{"compound": "ZrIr2Si", "space_group": "Cmcm", "method": "DFT-PBEsol", "formation energy [eV/atom]": -0.97}
{"compound": "LaAsTe", "space_group": "Pnma", "method": "r2SCAN+rVV10", "formation energy [eV/atom]": -1.52}
{"compound": "CrRu2Si", "space_group": "R-3m", "method": "DFT-HSE06", "formation energy [eV/atom]": -0.64}
{"compound": "Bi2SnSe4", "space_group": "R-3m", "method": "rev-vdW-DF2", "formation energy [eV/atom]": -0.41}
{"compound": "YInN2", "space_group": "P3m1", "method": "DFT-r2SCAN", "formation energy [eV/atom]": -0.93}
{"compound": "Y2AgGe2", "space_group": "C2/m", "method": "DFT-r2SCAN", "formation energy [eV/atom]": -0.75}
{"compound": "Zr6CO", "space_group": "P-31c", "method": "DFT-r2SCAN", "formation energy [eV/atom]": -1.00}
{"compound": "ordered KMg0.5Cd0.5P", "space_group": "P-4m2", "method": "PET-OMAD-S (machine-learned potential)", "formation energy [eV/atom]": -0.52}
{"compound": "ordered GaAs0.8P0.2", "space_group": "R3m", "method": "r2SCAN+rVV10", "formation energy [eV/atom]": -0.45}
{"compound": "Ba2ZrNbO6", "space_group": "Fm-3m", "method": "DFT-r2SCAN", "formation energy [eV/atom]": -3.34}
{"compound": "Pd5In6", "space_group": "Immm", "method": "DFT-r2SCAN", "formation energy [eV/atom]": -0.54}
{"compound": "Pd6InSn", "space_group": "Fm-3m", "method": "DFT-r2SCAN", "formation energy [eV/atom]": -0.50}